La3IrPd2Sn3 (P-62m) / r²SCAN / orbital-resolved DOS at EF for La 5d (eV⁻¹ per La atom) 0.41 / orbital-resolved DOS at EF for La 4f (eV⁻¹ per La atom) 0.053 / orbital-resolved DOS at EF for Ir 5d (eV⁻¹ per Ir atom) 0.25 / orbital-resolved DOS at EF for Pd 4d (eV⁻¹ per Pd atom) 0.10 / orbital-resolved DOS at EF for Sn 5s (eV⁻¹ per Sn atom) 0.011 / orbital-resolved DOS at EF for Sn 5p (eV⁻¹ per Sn atom) 0.30
AlIn3S4Se2 (Cm) / r²SCAN / calculated band gap Eg 2.21 eV
CaB6 (Pm-3m) / HSE06+D3 / modulus of elasticity in shear (isotropic) 94.8 GPa / polycrystalline elastic modulus E 238 GPa / aggregate Poisson's ratio 0.255 / elastic constant C11 480 GPa / elastic constant C12 3.2 GPa / elastic constant C13 3.2 GPa; vs measured: Young's modulus = 451 GPa (298 K)
zinc fluoride (110) covered by lead(111) / r²SCAN+rVV10 / film–substrate separation 2.32 Å
germanium(100) [Fd-3m]/barium titanate (100) [Amm2] stack / r²SCAN+rVV10 / ideal work of separation (W_sep) 1.58 J/m2 / smallest cross-interface atomic separation 1.97 Å / interfacial dipole 0.37 eV
Al3Rh3NiPd2Zn3 (Imm2) / MACE-MPA-0 (machine-learned potential) (remark: doubtful: the cell is unstable against strain in DFT) / B0 166 GPa
Tl2MnCl2F2 (I4/mmm) / r²SCAN+U+rVV10 / size of the spin moment per manganese atom with spin-orbit interaction included 4.29 μB
Cs2PbHgF6 (Fm-3m) / r²SCAN / ΔE_hull 3 meV/atom / cohesive energy 3.45 eV per atom / volumetric mass density 6.28 g/cm³ / SOC-corrected formation energy -2.412 eV per atom
GaPSeS3 (P1), Fe on Ga's site / r²SCAN with HSE06 band edges (remark: further charges may be stable) / full width at half maximum of the emission band at 300 K for electron capture at charge 0 0.29 eV
SrTiGe2O7 (C2) / r²SCAN (remark: signs depend on the cell's orientation) / piezoelectric charge constant (d34) -8.5 pC/N / piezoelectric charge constant (d36) -1.0 pC/N
calcium fluoride (110) covered by magnesium(0001) / r²SCAN+rVV10 (remark: this method failed a lab check: a work of adhesion's change between two substrates) / separation work 0.47 J/m2 / W_adh (upper limit 2 × metal surface energy) 0.47 J/m2 / equilibrium contact angle 107 °
Sr2Pt3ZnSn4 (P-4m2) / r²SCAN / intensity reflection coefficient at 450 nm 48 % / intensity reflection coefficient at 550 nm 59 % / intensity reflection coefficient at 633 nm 59 % / intensity reflection coefficient at 650 nm 59 %